Hg4Br (C2/m) was studied in r2SCAN+rVV10, where its D(E_F) with spin-orbit interaction equals 0.23 per eV per atom.
Within r2SCAN, Y₂PtGe₆ (#38) is found to have a D(E_F) with spin-orbit interaction of 0.23 per eV per atom.
BaCuB₂O₅ (#5) was studied in revPBE+D3, where its static relative permittivity equals 9.2. Experimentally, BaCuB2O5 (C2) has a static permittivity of 7.3 (ceramic, microwave frequency).
Cs2KCuSiTe4 (P212121) (no spin) was studied in HSE06, where its theoretical band gap equals 2.19 eV.
Within r2SCAN+rVV10 with HSE06 band edges, a Mo(110) contact on YF₃(010) (remark: this method failed a lab check: a barrier's change between two metals on one substrate) is found to have a Φ_Bn of 3.33 eV and a Φ_Bp of 6.98 eV.
Within r2SCAN, CaSc₅S₆ (#12) is found to have an interband imaginary permittivity ε″ at 0.5 eV of 64, an interband imaginary permittivity ε″ at 0.75 eV of 12, an interband imaginary permittivity ε″ at 1 eV of 4.6, an interband imaginary permittivity ε″ at 1.25 eV of 2.5, an interband imaginary permittivity ε″ at 1.5 eV of 1.8 and an interband imaginary permittivity ε″ at 2 eV of 1.6.
Within r2SCAN+rVV10 with HSE06 band edges, O incorporated on the N sublattice in C₆H₃N₂SBr (#2) (site 2i at 0.31 0.73 0.94, in equilibrium with the phases into which the crystal would decompose) (remark: further charges may be stable) is found to have an E_form at the VBM (q = +1) of 0.28 eV, an E_form at the VBM (q = 0) of 1.32 eV and an E_form at the VBM (q = -1) of 5.15 eV.
Within r2SCAN+rVV10, a film of Ta₃Al₂C(100) on Ti₂Se(100) is found to have an interface separation energy of 3.69 J m-2, a shortest nearest-neighbor distance across the interface of 2.05 Å and a CPD of 0.22 eV.